[r²SCAN+rVV10 with HSE06 band edges] Pm-3m ScAl3(100) on C2/m Al2O3(100) (remark: this method failed a lab check: a barrier's change between two metals on one substrate): Schottky barrier height for electrons = 1.88 eV, Schottky barrier height for holes = 4.76 eV
[r²SCAN with HSE06 band edges] Mg2HfO4 (C2/m), Mg vacancy, in the growth that favours it most: defect formation energy ΔHD,q (q = +3, EF = EV) = 1.77 eV, defect formation energy ΔHD,q (q = +2, EF = EV) = 2.41 eV, defect formation energy ΔHD,q (q = -1, EF = EV) = 4.92 eV, defect formation energy ΔHD,q (q = -2, EF = EV) = 6.89 eV
[r2SCAN meta-GGA] rhombohedral Sc₃MgAu₄ (No. 166): average net Bader charge per Sc atom = 1.66 e, average net Bader charge per Mg atom = 1.58 e, average net Bader charge per Au atom = -1.64 e
[HSE06 hybrid DFT] monoclinic K₃PmDy₂S₆ (No. 12) (remark: 4f levels left out): calculated Eg (direct) = 3.58 eV